DFT results

* WMo2Te6 (P3m1), electrons: r²SCAN+SOC (remark: The undoped crystal's own electrons and holes change the coefficient by 10 μV/K or more up to 10¹⁸ per cm³ at 600 K and up to 10¹⁹ at 900 K, and the second set's often at heavier doping and lower temperature too. Those values hang on the gap, and on giving electrons and holes the same relaxation time. r2SCAN usually makes a gap too narrow. HSE06 gives these bands a gap of 0.87 eV) thermoelectric power at 300 K and a carrier density of 1e+18 cm⁻³ -599 uV/K, thermoelectric power at 300 K and a carrier density of 1e+19 cm⁻³ -403 uV/K, thermoelectric power at 300 K and a carrier density of 1e+20 cm⁻³ -219 uV/K, thermoelectric power at 300 K and a carrier density of 1e+21 cm⁻³ -69 uV/K
* KPF6 (R-3, No. 148), negative charge carriers (e⁻): HSE06+SOC thermoelectric power at 300 K and a carrier density of 1e+18 cm⁻³ -425 uV/K, thermoelectric power at 300 K and a carrier density of 1e+19 cm⁻³ -233 uV/K, thermoelectric power at 300 K and a carrier density of 1e+20 cm⁻³ -80 uV/K